We ran DFT-r2SCAN on LaCoRu in Imma and found that its unscreened plasma energy of free electrons is 3.38 eV, its least unscreened plasma energy over polarisations is 2.75 eV, its lowest plasmon is 13.12 eV, its sunlight absorbed by an opaque piece is 41 %, its daylight through a 10 nm film is 16 % and its width of hyperbolic range is 0.00 eV.

We ran DFT-r2SCAN on Zr₃SnC in Cmcm and found that its unscreened plasma energy of free electrons is 3.75 eV, its least unscreened plasma energy over polarisations is 2.52 eV, its lowest plasmon is 17.14 eV, its sunlight absorbed by an opaque piece is 50 %, its daylight through a 10 nm film is 30 % and its width of hyperbolic range is 0.00 eV.

We ran DFT-r2SCAN on Ba2MgPt4In3 in P-4m2 and found that its unscreened plasma energy of free electrons is 4.42 eV, its least unscreened plasma energy over polarisations is 3.49 eV, its lowest plasmon is 10.36 eV, its plasmonic quality −ε1/ε2 at 633 nm is 0.70, its sunlight absorbed by an opaque piece is 37 % and its daylight through a 10 nm film is 40 %.

When LaIn2S4 in Cmcm is calculated with DFT-r2SCAN, the unscreened plasma energy of free electrons is 2.82 eV, the least unscreened plasma energy over polarisations is 0.86 eV, the lowest plasmon is 15.27 eV, the sunlight absorbed by an opaque piece is 70 %, the daylight through a 10 nm film is 79 % and the width of hyperbolic range is 0.71 eV.

We ran r2SCAN+rVV10 on In2SnAs3 in Imm2 and found that its unscreened plasma energy of free electrons is 3.63 eV, its least unscreened plasma energy over polarisations is 1.37 eV, its lowest plasmon is 1.54 eV, its interband onset is 0.53 eV, its width of clear window above plasmon is 0.00 eV and its sunlight absorbed by an opaque piece is 61 %.

When CaNi₂In₃ in Cmcm is calculated with DFT-r2SCAN, the unscreened plasma energy of free electrons is 4.09 eV, the least unscreened plasma energy over polarisations is 3.08 eV, the lowest plasmon is 12.10 eV, the plasmonic quality −ε1/ε2 at 633 nm is 0.02, the sunlight absorbed by an opaque piece is 42 % and the daylight through a 10 nm film is 27 %.

We ran DFT-r2SCAN on ScPdPtCu in I4̄m2 and found that its unscreened plasma energy of free electrons is 4.98 eV, its least unscreened plasma energy over polarisations is 4.51 eV, its lowest plasmon is 10.78 eV, its plasmonic quality −ε1/ε2 at 633 nm is 0.04, its sunlight absorbed by an opaque piece is 43 % and its daylight through a 10 nm film is 20 %.

We ran DFT-r2SCAN on Sr₂Ca₂Ga₃ in C2/m and found that its unscreened plasma energy of free electrons is 3.48 eV, its least unscreened plasma energy over polarisations is 2.18 eV, its lowest plasmon is 10.88 eV, its plasmonic quality −ε1/ε2 at 633 nm is 0.51, its sunlight absorbed by an opaque piece is 39 % and its daylight through a 10 nm film is 37 %.

When BaZn2In2 in I4/mmm is calculated with DFT-r2SCAN, the unscreened plasma energy of free electrons is 5.56 eV, the least unscreened plasma energy over polarisations is 4.89 eV, the lowest plasmon is 10.34 eV, the plasmonic quality −ε1/ε2 at 633 nm is 0.35, the sunlight absorbed by an opaque piece is 38 % and the daylight through a 10 nm film is 27 %.

When Y2MgRu in Pnma is calculated with DFT-r2SCAN, the unscreened plasma energy of free electrons is 2.31 eV, the least unscreened plasma energy over polarisations is 2.07 eV, the lowest plasmon is 11.09 eV, the plasmonic quality −ε1/ε2 at 633 nm is 0.10, the sunlight absorbed by an opaque piece is 41 % and the daylight through a 10 nm film is 23 %.

We ran DFT-r2SCAN on L10 VPt and found that its unscreened plasma energy of free electrons is 4.88 eV, its least unscreened plasma energy over polarisations is 4.61 eV, its lowest plasmon is 12.21 eV, its sunlight absorbed by an opaque piece is 39 %, its daylight through a 10 nm film is 11 % and its width of hyperbolic range is 0.00 eV.

When WPt₉Zn₂ in P4/mmm is calculated with DFT-r2SCAN, the unscreened plasma energy of free electrons is 3.51 eV, the least unscreened plasma energy over polarisations is 2.60 eV, the plasmonic quality −ε1/ε2 at 633 nm is 0.11, the sunlight absorbed by an opaque piece is 35 %, the daylight through a 10 nm film is 12 % and the width of hyperbolic range is 0.00 eV.

We ran DFT-r2SCAN on MgMo4Ir5 in P4/mmm and found that its unscreened plasma energy of free electrons is 6.50 eV, its least unscreened plasma energy over polarisations is 5.04 eV, its plasmonic quality −ε1/ε2 at 633 nm is 0.02, its sunlight absorbed by an opaque piece is 33 %, its daylight through a 10 nm film is 11 % and its width of hyperbolic range is 0.00 eV.

When Zr₂IrGa₈ in P4/mmm is calculated with DFT-r2SCAN, the unscreened plasma energy of free electrons is 5.35 eV, the least unscreened plasma energy over polarisations is 3.94 eV, the lowest plasmon is 15.37 eV, the plasmonic quality −ε1/ε2 at 633 nm is 0.06, the sunlight absorbed by an opaque piece is 37 % and the daylight through a 10 nm film is 23 %.

When ZrOs₂ in P6₃/mmc is calculated with DFT-r2SCAN, the unscreened plasma energy of free electrons is 3.05 eV, the least unscreened plasma energy over polarisations is 2.69 eV, the lowest plasmon is 16.67 eV, the plasmonic quality −ε1/ε2 at 633 nm is 0.10, the sunlight absorbed by an opaque piece is 35 % and the daylight through a 10 nm film is 13 %.

When Y₂Ag₂Ga₃ in Cmcm is calculated with DFT-r2SCAN, the unscreened plasma energy of free electrons is 3.43 eV, the least unscreened plasma energy over polarisations is 2.82 eV, the lowest plasmon is 13.12 eV, the sunlight absorbed by an opaque piece is 45 %, the daylight through a 10 nm film is 29 % and the width of hyperbolic range is 0.00 eV.

When NiZn₅ in Amm2 is calculated with DFT-r2SCAN, the unscreened plasma energy of free electrons is 7.23 eV, the least unscreened plasma energy over polarisations is 6.62 eV, the lowest plasmon is 13.11 eV, the sunlight absorbed by an opaque piece is 30 %, the daylight through a 10 nm film is 16 % and the width of hyperbolic range is 0.00 eV.

We ran r2SCAN+rVV10 on Ag2Te3 in R-3m and found that its unscreened plasma energy of free electrons is 5.80 eV, its lowest plasmon is 15.76 eV, its plasmonic quality −ε1/ε2 at 633 nm is 1.4, its sunlight absorbed by an opaque piece is 22 %, its daylight through a 10 nm film is 30 % and its width of hyperbolic range is 0.00 eV.

We ran DFT-r2SCAN on Ca5Cu3 in I4/mcm and found that its unscreened plasma energy of free electrons is 3.20 eV, its least unscreened plasma energy over polarisations is 3.02 eV, its lowest plasmon is 9.60 eV, its plasmonic quality −ε1/ε2 at 633 nm is 1.3, its sunlight absorbed by an opaque piece is 29 % and its daylight through a 10 nm film is 48 %.

When SrGaAl₃ in I4mm is calculated with DFT-r2SCAN, the unscreened plasma energy of free electrons is 4.18 eV, the least unscreened plasma energy over polarisations is 2.55 eV, the lowest plasmon is 13.10 eV, the sunlight absorbed by an opaque piece is 41 %, the daylight through a 10 nm film is 14 % and the width of hyperbolic range is 0.20 eV.

When Ca₂Pd₃P₃ in Immm is calculated with DFT-r2SCAN, the unscreened plasma energy of free electrons is 3.12 eV, the least unscreened plasma energy over polarisations is 1.98 eV, the lowest plasmon is 15.91 eV, the sunlight absorbed by an opaque piece is 53 %, the daylight through a 10 nm film is 42 % and the width of hyperbolic range is 0.00 eV.

We ran DFT-r2SCAN on Ir₄Pt in Immm and found that its unscreened plasma energy of free electrons is 8.34 eV, its least unscreened plasma energy over polarisations is 7.73 eV, its plasmonic quality −ε1/ε2 at 633 nm is 0.73, its sunlight absorbed by an opaque piece is 19 %, its daylight through a 10 nm film is 10 % and its width of hyperbolic range is 0.00 eV.

When LaBi₂ in Cmmm is calculated with r2SCAN+rVV10, the unscreened plasma energy of free electrons is 4.51 eV, the least unscreened plasma energy over polarisations is 3.07 eV, the lowest plasmon is 13.17 eV, the sunlight absorbed by an opaque piece is 41 %, the daylight through a 10 nm film is 19 % and the width of hyperbolic range is 0.00 eV.

We ran DFT-r2SCAN on PdSc₆Se₃S₂ in C2/m and found that its unscreened plasma energy of free electrons is 2.58 eV, its least unscreened plasma energy over polarisations is 1.99 eV, its lowest plasmon is 17.88 eV, its plasmonic quality −ε1/ε2 at 633 nm is 0.52, its sunlight absorbed by an opaque piece is 48 % and its daylight through a 10 nm film is 57 %.

When Sr2Pt2Zn15 in R-3m is calculated with DFT-r2SCAN, the unscreened plasma energy of free electrons is 3.99 eV, the least unscreened plasma energy over polarisations is 3.56 eV, the lowest plasmon is 12.25 eV, the plasmonic quality −ε1/ε2 at 633 nm is 0.79, the sunlight absorbed by an opaque piece is 26 % and the daylight through a 10 nm film is 24 %.

We ran DFT-r2SCAN on ScNiPtIn in F-43m and found that its unscreened plasma energy of free electrons is 4.27 eV, its least unscreened plasma energy over polarisations is 4.01 eV, its lowest plasmon is 13.24 eV, its plasmonic quality −ε1/ε2 at 633 nm is 0.31, its sunlight absorbed by an opaque piece is 40 % and its daylight through a 10 nm film is 38 %.

When Hf₃CoTe in P2₁/m is calculated with DFT-r2SCAN, the unscreened plasma energy of free electrons is 2.29 eV, the least unscreened plasma energy over polarisations is 1.98 eV, the lowest plasmon is 18.01 eV, the sunlight absorbed by an opaque piece is 46 %, the daylight through a 10 nm film is 23 % and the width of hyperbolic range is 0.00 eV.

When HfPd₃ in Pm3̄m is calculated with DFT-r2SCAN, the unscreened plasma energy of free electrons is 2.59 eV, the lowest plasmon is 9.85 eV, the interband onset is 0.80 eV, the sunlight absorbed by an opaque piece is 46 %, the daylight through a 10 nm film is 9 % and the mean interband ε2 from 800 to 2500 nm is 6.6.

When Mg3IrIn in P21/m is calculated with DFT-r2SCAN, the unscreened plasma energy of free electrons is 4.81 eV, the least unscreened plasma energy over polarisations is 3.87 eV, the lowest plasmon is 12.84 eV, the plasmonic quality −ε1/ε2 at 633 nm is 0.09, the sunlight absorbed by an opaque piece is 39 % and the daylight through a 10 nm film is 24 %.

When Zr4Ga2CN in P-3m1 is calculated with DFT-r2SCAN, the unscreened plasma energy of free electrons is 3.54 eV, the least unscreened plasma energy over polarisations is 2.79 eV, the lowest plasmon is 15.72 eV, the sunlight absorbed by an opaque piece is 46 %, the daylight through a 10 nm film is 22 % and the width of hyperbolic range is 0.00 eV.

We ran DFT-r2SCAN on CaLaPt2Si2 in P-3m1 and found that its unscreened plasma energy of free electrons is 4.76 eV, its least unscreened plasma energy over polarisations is 1.94 eV, its lowest plasmon is 13.49 eV, its plasmonic quality −ε1/ε2 at 633 nm is 0.63 and its sunlight absorbed by an opaque piece is 41 %.

When Au₇Ga in Fm3̄m is calculated with DFT-r2SCAN, the unscreened plasma energy of free electrons is 6.74 eV, the plasmonic quality −ε1/ε2 at 633 nm is 1.1, the sunlight absorbed by an opaque piece is 25 %, the daylight through a 10 nm film is 37 % and the mean interband ε2 from 800 to 2500 nm is 38.